{"compound": "BaHg₂BiSb", "space_group": "P2₁/m, monoclinic", "method": "PET-OMat-S (machine-learned potential)", "conventional cell volume [Å³]": 331.6, "number of atoms in the cell": 10}
{"compound": "HfCoNiSi₂", "space_group": "P4/nmm, tetragonal", "method": "DFT-PBEsol", "unit cell volume (Z = 2) [Å³]": 130.9, "volume per atom [Å³]": 13.09}
{"compound": "SnGe₂Si", "space_group": "Pmm2, orthorhombic", "method": "SevenNet-l3i5 (machine-learned potential)", "unit cell volume (4 atoms) [Å³]": 101.7, "volume per atom [Å³]": 25.43}
{"compound": "hafnium trisulfide", "space_group": "P2₁/m, monoclinic", "method": "r2SCAN+D3(BJ)", "conventional cell volume (8 atoms) [Å³]": 163.1}